DFT results

With PBEsol+DMFT at 600 K with a fixed double counting, we obtain for titanium iron nitride (Ti₃Fe₃N) (Fd3̄m) (double counting: fixed, bands: pbesol, kelvin: 600) a spectral weight on magnetic ions normalised to the total at the poorer edge of the DMFT energy gap, assigned 0 if there is no gap or a broad band sets it of 0.00 % and an electronic heat capacity coefficient by DMFT of 31.5 mJ/(mol K²).

With r2SCAN+DMFT at 600 K with a fixed double counting, we obtain for the Fe-Ru-Al compound Fe₃RuAl₄ (I4/mmm) (double counting: fixed, bands: r2scan, kelvin: 600) a spectral weight on magnetic ions normalised to the total at the poorer edge of the DMFT energy gap, assigned 0 if there is no gap or a broad band sets it of 0.00 % and an electronic heat capacity coefficient by DMFT of 42.4 mJ/(mol K²).

Calculations on VNiB (Cmcm) (double counting: fixed, bands: pbesol, kelvin: 600) with PBEsol+DMFT at 600 K with a fixed double counting yield a spectral weight on magnetic ions normalised to the total at the poorer edge of the DMFT energy gap, assigned 0 if there is no gap or a broad band sets it of 0.00 % and an electronic heat capacity coefficient by DMFT of 6.3 mJ/(mol K²).

With PBEsol+DMFT at 600 K with a fixed double counting, we obtain for ZrTi3Mn6Si2 (P3m1) (double counting: fixed, bands: pbesol, kelvin: 600) a spectral weight on magnetic ions normalised to the total at the poorer edge of the DMFT energy gap, assigned 0 if there is no gap or a broad band sets it of 0.00 % and an electronic heat capacity coefficient by DMFT of 62 mJ/(mol K²).

With PBEsol+DMFT at 600 K with a fixed double counting, we obtain for the Gd-Co-Ga compound GdCoGa₂ (Cmcm) (double counting: fixed, bands: pbesol, kelvin: 600) a spectral weight on magnetic ions normalised to the total at the poorer edge of the DMFT energy gap, assigned 0 if there is no gap or a broad band sets it of 0.00 % and an electronic heat capacity coefficient by DMFT of 10.08 mJ/(mol K²).

Calculations on the Ni-Pd compound Ni₃Pd₅ (P4/mmm) (double counting: fixed, bands: r2scan, kelvin: 600) with r2SCAN+DMFT at 600 K with a fixed double counting yield a spectral weight on magnetic ions normalised to the total at the poorer edge of the DMFT energy gap, assigned 0 if there is no gap or a broad band sets it of 0.00 % and an electronic heat capacity coefficient by DMFT of 88.8 mJ/(mol K²).

Calculations on V₃CSb (Cmcm) with PBEsol+DMFT at 600 K with a fixed double counting yield a spectral weight on magnetic ions normalised to the total at the poorer edge of the DMFT energy gap, assigned 0 if there is no gap or a broad band sets it of 0.00 % and an electronic heat capacity coefficient by DMFT of 15.20 mJ/(mol K²).

Calculations on delta′-Ti₂N with r2SCAN+DMFT at 600 K with a fixed double counting yield a spectral weight on magnetic ions normalised to the total at the poorer edge of the DMFT energy gap, assigned 0 if there is no gap or a broad band sets it of 0.00 % and an electronic heat capacity coefficient by DMFT of 3.42 mJ/(mol K²).

With PBEsol+DMFT at 600 K with a fixed double counting, we obtain for titanium silicide (Ti₃Si) (I4̄2m) (double counting: fixed, bands: pbesol, kelvin: 600) a spectral weight on magnetic ions normalised to the total at the poorer edge of the DMFT energy gap, assigned 0 if there is no gap or a broad band sets it of 0.00 % and an electronic heat capacity coefficient by DMFT of 15.6 mJ/(mol K²).

Calculations on tantalum niobium telluride (TaNbTe₄) (P1) with PBEsol+DMFT at 600 K with a fixed double counting yield a spectral weight on magnetic ions normalised to the total at the poorer edge of the DMFT energy gap, assigned 0 if there is no gap or a broad band sets it of 0.00 % and an electronic heat capacity coefficient by DMFT of 5.88 mJ/(mol K²).

Calculations on yttrium zirconium cobalt boride (YZrCo₆B₄) (P6/mmm) (double counting: fixed, bands: r2scan, kelvin: 600) with r2SCAN+DMFT at 600 K with a fixed double counting yield a spectral weight on magnetic ions normalised to the total at the poorer edge of the DMFT energy gap, assigned 0 if there is no gap or a broad band sets it of 0.00 % and an electronic heat capacity coefficient by DMFT of 13 mJ/(mol K²).

With PBEsol+DMFT at 600 K with a fixed double counting, we obtain for yttrium iron aluminum silicide (Y₃FeAl₃Si₂) (P6̄2m) a spectral weight on magnetic ions normalised to the total at the poorer edge of the DMFT energy gap, assigned 0 if there is no gap or a broad band sets it of 0.00 % and an electronic heat capacity coefficient by DMFT of 14.4 mJ/(mol K²).

With r2SCAN+DMFT at 600 K with a fixed double counting, we obtain for the Co-Rh compound CoRh₂ (P4₂/mnm) a spectral weight on magnetic ions normalised to the total at the poorer edge of the DMFT energy gap, assigned 0 if there is no gap or a broad band sets it of 0.00 % and an electronic heat capacity coefficient by DMFT of 30.3 mJ/(mol K²).

With PBEsol+DMFT at 600 K with a fixed double counting, we obtain for titanium iron cobalt antimonide (Ti₄Fe₃CoSb₄) (P4̄3m) (double counting: fixed, bands: pbesol, kelvin: 600) a spectral weight on magnetic ions normalised to the total at the poorer edge of the DMFT energy gap, assigned 0 if there is no gap or a broad band sets it of 0.00 % and an electronic heat capacity coefficient by DMFT of 102 mJ/(mol K²).

Calculations on barium rhodium oxide (Ba₂RhO₄) (I4/mmm) with PBEsol+DMFT at 600 K yield a spectral weight on magnetic ions normalised to the total at the poorer edge of the DMFT energy gap, assigned 0 if there is no gap or a broad band sets it of 0.00 % and an electronic heat capacity coefficient by DMFT of 19.67 mJ/(mol K²).

With r2SCAN+DMFT at 600 K with a fixed double counting, we obtain for the Y-Fe-Ni compound Y₆Fe₃Ni (R3̄m) (double counting: fixed, bands: r2scan, kelvin: 600) a spectral weight on magnetic ions normalised to the total at the poorer edge of the DMFT energy gap, assigned 0 if there is no gap or a broad band sets it of 0.00 % and an electronic heat capacity coefficient by DMFT of 63 mJ/(mol K²).

Calculations on the Ni-Pd compound Ni₂Pd₁₃ (P1̄) with PBEsol+DMFT at 600 K with a fixed double counting yield a spectral weight on magnetic ions normalised to the total at the poorer edge of the DMFT energy gap, assigned 0 if there is no gap or a broad band sets it of 0.00 % and an electronic heat capacity coefficient by DMFT of 118.0 mJ/(mol K²).

With r2SCAN+DMFT at 600 K with a fixed double counting, we obtain for HfTiMn₃SiH₃ (P6₃mc) (double counting: fixed, bands: r2scan, kelvin: 600) a spectral weight on magnetic ions normalised to the total at the poorer edge of the DMFT energy gap, assigned 0 if there is no gap or a broad band sets it of 0.00 % and an electronic heat capacity coefficient by DMFT of 45.9 mJ/(mol K²).

With PBEsol+DMFT at 600 K with a fixed double counting, we obtain for the Y-Ni-Zn compound Y₃Ni₂Zn₉ (Immm) a spectral weight on magnetic ions normalised to the total at the poorer edge of the DMFT energy gap, assigned 0 if there is no gap or a broad band sets it of 0.00 % and an electronic heat capacity coefficient by DMFT of 24 mJ/(mol K²).

With PBEsol+DMFT at 600 K with a fixed double counting, we obtain for the Ti-V-Ga compound Ti₂VGa (F4̄3m) a spectral weight on magnetic ions normalised to the total at the poorer edge of the DMFT energy gap, assigned 0 if there is no gap or a broad band sets it of 0.00 % and an electronic heat capacity coefficient by DMFT of 33.2 mJ/(mol K²).

Calculations on the Y-Co-Ni compound YCoNi (Imma) with PBEsol+DMFT at 600 K with a fixed double counting yield a spectral weight on magnetic ions normalised to the total at the poorer edge of the DMFT energy gap, assigned 0 if there is no gap or a broad band sets it of 0.00 % and an electronic heat capacity coefficient by DMFT of 15.3 mJ/(mol K²).

With r2SCAN+DMFT at 600 K with a fixed double counting, we obtain for Ni13Pt2 (P-1) a spectral weight on magnetic ions normalised to the total at the poorer edge of the DMFT energy gap, assigned 0 if there is no gap or a broad band sets it of 0.00 % and an electronic heat capacity coefficient by DMFT of 170 mJ/(mol K²).

With PBEsol+DMFT at 600 K with a fixed double counting, we obtain for the Sc-Ni-Rh compound Sc₆Ni₂Rh (Immm) a spectral weight on magnetic ions normalised to the total at the poorer edge of the DMFT energy gap, assigned 0 if there is no gap or a broad band sets it of 0.00 % and an electronic heat capacity coefficient by DMFT of 21.96 mJ/(mol K²).

Calculations on the Hf-Ni compound HfNi₅ (F4̄3m) with PBEsol+DMFT at 600 K with a fixed double counting yield a spectral weight on magnetic ions normalised to the total at the poorer edge of the DMFT energy gap, assigned 0 if there is no gap or a broad band sets it of 0.00 % and an electronic heat capacity coefficient by DMFT of 28.08 mJ/(mol K²).